Computed values

According to r²SCAN, cubic Ba$_{6}$Sr$_{2}$RhPt (Fm-3m, #225) has a volume of the conventional unit cell of 2004 Å³ and a number of formula units Z of 4. At the MACE-MPA-0 (machine-learned potential) level, monoclinic AuCuPd (P2/m, #10) shows a unit cell volume (Z = 2) of 92.19 Å³. At the PET-OMAD-S+D3(BJ) (machine-learned potential) level, hexagonal InGaSe$_{2}$ (P-6m2, #187) shows a cell volume of 201.2 Å³ and a number of formula units Z of 2. According to r²SCAN+SOC, A15 Ta$_{3}$Au has a conventional cell volume of 141.0 Å³ and a number of atoms in the cell of 8.